Computed values

Ga1 Li2 Mg1 (F-43m) by r²SCAN → V/N 17.1 Å³ per atom